{"compound": "C18H24I2", "space_group": "P-1", "method": "r2SCAN+rVV10", "calculated direct gap Eg,dir with spin-orbit coupling included [eV]": 3.50}
{"compound": "SrCuAlTe3", "space_group": "P21/m", "method": "r2SCAN+rVV10", "calculated direct gap Eg,dir with spin-orbit coupling included [eV]": 0.51}